Simulation summary

| Formula | Space group | Theory | m*/m_band (Gutzwiller approximation) | Gutzwiller linear specific-heat coefficient γ per f.u. [mJ/(mol K²)] | RMS local magnetic moment along one axis on the most magnetic site (Gutzwiller approximation) [μ_B] |
|---|---|---|---|---|---|
| TiCu4Au | No. 216 | PBEsol+Gutzwiller | 1.04 | 11.5 | 1.59 |